Compound & System & Theory & Remark & Result \\
\hline
lanthanum sesquioxide (La2O3) & neutral vacancy on the O sublattice (on the site with bonds of La 2.37, La 2.37, La 2.37, La 2.45 Å), hexagonal, q = 0 & hybrid DFT (HSE06) & this method missed its lab check & E_form vs. ½ O2(g) 6.66 eV \\
amorphous Zr2Al2O7 & C-on-Al substitution, site average, E_F − E_V = 0, elemental references: C (graphite), Al (fcc) & DFT (r2SCAN) & the same calculation in HSE06 failed its lab check; a learned potential made the glass & formation energy in charge state +1 3.96 eV; formation energy in charge state 0 7.54 eV; formation energy in charge state -1 9.88 eV \\